DFT results

monoclinic Ga2Sr3As4 in C2/c, #15 was studied in r²SCAN+SOC, where its undoped Seebeck coefficient with scattering by density of states (600 K) equals 543 μV/K and its undoped Seebeck coefficient with scattering by density of states (900 K) equals 441 μV/K. Within r²SCAN+SOC, cubic Os4ThAs12 in Im-3, #204 (remark: The undoped crystal's own electrons and holes change the coefficient by 10 μV/K or more up to 10¹⁸ per cm³ at 600 K and up to 10¹⁹ at 900 K, and the second set's often at heavier doping and lower temperature too. Those values hang on the gap, and on giving electrons and holes the same relaxation time. r2SCAN usually makes a gap too narrow. HSE06 gives these bands a gap of 0.65 eV) is found to have a undoped Seebeck coefficient with scattering by density of states (300 K) of 862 μV/K, a undoped Seebeck coefficient with scattering by density of states (600 K) of 424 μV/K and a undoped Seebeck coefficient with scattering by density of states (900 K) of 282 μV/K. Within r²SCAN+SOC, monoclinic SnSbBS4 in P2_1, #4 is found to have a undoped Seebeck coefficient with scattering by density of states (900 K) of -599 μV/K. Within r²SCAN+SOC, orthorhombic YAsSe in Pnma, #62 (remark: The undoped crystal's own electrons and holes change the coefficient by 10 μV/K or more up to 10¹⁹ per cm³ at 300 K, up to 10²⁰ at 600 K and up to 10²⁰ at 900 K, and the second set's often at heavier doping and lower temperature too. Those values, of which some even have their sign reversed, hang on the gap, and on giving electrons and holes the same relaxation time. r2SCAN usually makes a gap too narrow) is found to have a undoped Seebeck coefficient with scattering by density of states (600 K) of 8 μV/K and a undoped Seebeck coefficient with scattering by density of states (900 K) of -35 μV/K. Within r²SCAN+SOC, ScAlCO in P63mc is found to have a undoped Seebeck coefficient with scattering by density of states (900 K) of -22 μV/K. trigonal Cu2Mg2Ba3Sb4 in P-3m1, #164 was studied in r²SCAN+SOC (remark: The undoped crystal's own electrons and holes change the coefficient by 10 μV/K or more up to 10¹⁹ per cm³ at 600 K and up to 10¹⁹ at 900 K, and the second set's often at heavier doping and lower temperature too. Those values hang on the gap, and on giving electrons and holes the same relaxation time. r2SCAN usually makes a gap too narrow. HSE06 gives these bands a gap of 0.56 eV), where its undoped Seebeck coefficient with scattering by density of states (300 K) equals 465 μV/K, its undoped Seebeck coefficient with scattering by density of states (600 K) equals 241 μV/K and its undoped Seebeck coefficient with scattering by density of states (900 K) equals 168 μV/K. Within r²SCAN+SOC, tetragonal Pd2La2O5 in P4_2/m, #84 (remark: The undoped crystal's own electrons and holes change the coefficient by 10 μV/K or more up to 10¹⁸ per cm³ at 900 K, and the second set's often at heavier doping and lower temperature too. Those values hang on the gap, and on giving electrons and holes the same relaxation time. r2SCAN usually makes a gap too narrow. HSE06 gives these bands a gap of 2.84 eV; The holes are so heavy that they may hop rather than move in bands, which the calculation assumes) is found to have a undoped Seebeck coefficient with scattering by density of states (900 K) of -790 μV/K. hexagonal CuTmGe in P6_3/mmc, #194 was studied in r²SCAN+SOC (remark: The undoped crystal's own electrons and holes change the coefficient by 10 μV/K or more up to 10²¹ per cm³ at 300 K, up to 10²¹ at 600 K and up to 10²¹ at 900 K, and the second set's often at heavier doping and lower temperature too. Those values, of which some even have their sign reversed, hang on the overlap, and on giving electrons and holes the same relaxation time. r2SCAN can close a real gap. In the DFT code and without spin-orbit coupling, HSE06 gives these bands no gap), where its undoped Seebeck coefficient with scattering by density of states (300 K) equals 25 μV/K, its undoped Seebeck coefficient with scattering by density of states (600 K) equals 34 μV/K and its undoped Seebeck coefficient with scattering by density of states (900 K) equals 37 μV/K. NaCl-type ZnSe was studied in r²SCAN+SOC (remark: The undoped crystal's own electrons and holes change the coefficient by 10 μV/K or more up to 10²¹ per cm³ at 300 K, up to 10²¹ at 600 K and up to 10²¹ at 900 K, and the second set's often at heavier doping and lower temperature too. Those values hang on the overlap, and on giving electrons and holes the same relaxation time. r2SCAN can close a real gap. HSE06 gives these bands no gap), where its undoped Seebeck coefficient with scattering by density of states (300 K) equals -118 μV/K, its undoped Seebeck coefficient with scattering by density of states (600 K) equals -100 μV/K and its undoped Seebeck coefficient with scattering by density of states (900 K) equals -82 μV/K. Ca2MgSb2 in Cmc21 was studied in r²SCAN+SOC (remark: The undoped crystal's own electrons and holes change the coefficient by 10 μV/K or more up to 10¹⁸ per cm³ at 900 K, and the second set's often at heavier doping and lower temperature too. Those values hang on the gap, and on giving electrons and holes the same relaxation time. r2SCAN usually makes a gap too narrow. HSE06 gives these bands a gap of 0.85 eV), where its undoped Seebeck coefficient with scattering by density of states (900 K) equals -112 μV/K. Within HSE06+SOC, rhombohedral AlGeS in R-3m, #166 is found to have a undoped Seebeck coefficient with scattering by density of states (600 K) of 556 μV/K and a undoped Seebeck coefficient with scattering by density of states (900 K) of 374 μV/K. Within r²SCAN+SOC, orthorhombic Al2Fe3Si4 in Cmcm, #63 (remark: The undoped crystal's own electrons and holes change the coefficient by 10 μV/K or more up to 10²¹ per cm³ at 300 K, up to 10²¹ at 600 K and up to 10²¹ at 900 K, and the second set's often at heavier doping and lower temperature too. Those values hang on the overlap, and on giving electrons and holes the same relaxation time) is found to have a undoped Seebeck coefficient with scattering by density of states (300 K) of -4 μV/K, a undoped Seebeck coefficient with scattering by density of states (600 K) of 3 μV/K and a undoped Seebeck coefficient with scattering by density of states (900 K) of 12 μV/K. tetragonal InAgGeTe4 in I-4, #82 was studied in r²SCAN+SOC (remark: The undoped crystal's own electrons and holes change the coefficient by 10 μV/K or more up to 10¹⁸ per cm³ at 900 K, and the second set's often at heavier doping and lower temperature too. Those values hang on the gap, and on giving electrons and holes the same relaxation time. r2SCAN usually makes a gap too narrow. HSE06 gives these bands a gap of 1.10 eV), where its undoped Seebeck coefficient with scattering by density of states (600 K) equals 134 μV/K and its undoped Seebeck coefficient with scattering by density of states (900 K) equals 133 μV/K. Within HSE06+SOC, monoclinic Y4C7 in P2_1/c, #14 is found to have a undoped Seebeck coefficient with scattering by density of states (300 K) of -284 μV/K, a undoped Seebeck coefficient with scattering by density of states (600 K) of -150 μV/K and a undoped Seebeck coefficient with scattering by density of states (900 K) of -122 μV/K. monoclinic ScAuSrTe3 in P2_1/m, #11 was studied in r²SCAN+SOC (remark: The undoped crystal's own electrons and holes change the coefficient by 10 μV/K or more up to 10¹⁹ per cm³ at 600 K and up to 10¹⁹ at 900 K, and the second set's often at heavier doping and lower temperature too. Those values hang on the gap, and on giving electrons and holes the same relaxation time. r2SCAN usually makes a gap too narrow. HSE06 gives these bands a gap of 0.57 eV), where its undoped Seebeck coefficient with scattering by density of states (300 K) equals 218 μV/K, its undoped Seebeck coefficient with scattering by density of states (600 K) equals 90 μV/K and its undoped Seebeck coefficient with scattering by density of states (900 K) equals 41 μV/K. Within r²SCAN+SOC, tetragonal CuNaTe in P4/nmm, #129 is found to have a undoped Seebeck coefficient with scattering by density of states (600 K) of -893 μV/K and a undoped Seebeck coefficient with scattering by density of states (900 K) of -603 μV/K. Within r²SCAN+SOC, gamma-GaSe is found to have a undoped Seebeck coefficient with scattering by density of states (900 K) of 151 μV/K. Within HSE06+SOC, monoclinic CdAg2SiTe3S in Cm, #8 is found to have a undoped Seebeck coefficient with scattering by density of states (600 K) of -937 μV/K and a undoped Seebeck coefficient with scattering by density of states (900 K) of -623 μV/K. luzonite-type In0.25Ga0.75N was studied in r²SCAN+SOC, where its undoped Seebeck coefficient with scattering by density of states (900 K) equals -701 μV/K. half-Heusler SnPdTi was studied in HSE06+SOC, where its undoped Seebeck coefficient with scattering by density of states (600 K) equals -360 μV/K and its undoped Seebeck coefficient with scattering by density of states (900 K) equals -227 μV/K. Within r²SCAN+SOC, monoclinic Pd3NiZrHf2As4 in Pm, #6 (remark: The undoped crystal's own electrons and holes change the coefficient by 10 μV/K or more up to 10²⁰ per cm³ at 300 K, up to 10²¹ at 600 K and up to 10²¹ at 900 K, and the second set's often at heavier doping and lower temperature too. Those values, of which some even have their sign reversed, hang on the overlap, and on giving electrons and holes the same relaxation time. r2SCAN can close a real gap. HSE06 gives these bands no gap) is found to have a undoped Seebeck coefficient with scattering by density of states (300 K) of 10 μV/K, a undoped Seebeck coefficient with scattering by density of states (600 K) of 21 μV/K and a undoped Seebeck coefficient with scattering by density of states (900 K) of 29 μV/K. tetragonal AgCsCl3 in I4/mmm, #139 was studied in r²SCAN+SOC (remark: The undoped crystal's own electrons and holes change the coefficient by 10 μV/K or more up to 10²¹ per cm³ at 300 K, up to 10²¹ at 600 K and up to 10²¹ at 900 K, and the second set's often at heavier doping and lower temperature too. Those values, of which some even have their sign reversed, hang on the overlap, and on giving electrons and holes the same relaxation time. r2SCAN can close a real gap. HSE06 gives these bands no gap), where its undoped Seebeck coefficient with scattering by density of states (300 K) equals 18 μV/K, its undoped Seebeck coefficient with scattering by density of states (600 K) equals 30 μV/K and its undoped Seebeck coefficient with scattering by density of states (900 K) equals 32 μV/K. tetragonal GaHg2CuS4 in I-4, #82 was studied in HSE06+SOC, where its undoped Seebeck coefficient with scattering by density of states (600 K) equals -785 μV/K and its undoped Seebeck coefficient with scattering by density of states (900 K) equals -507 μV/K. Within r²SCAN+SOC, monoclinic HgAg2SiSe2S2 in C2, #5 (remark: The undoped crystal's own electrons and holes change the coefficient by 10 μV/K or more up to 10¹⁸ per cm³ at 600 K and up to 10¹⁹ at 900 K, and the second set's often at heavier doping and lower temperature too. Those values, of which some even have their sign reversed, hang on the gap, and on giving electrons and holes the same relaxation time. r2SCAN usually makes a gap too narrow. HSE06 gives these bands a gap of 1.25 eV) is found to have a undoped Seebeck coefficient with scattering by density of states (600 K) of -519 μV/K and a undoped Seebeck coefficient with scattering by density of states (900 K) of -339 μV/K.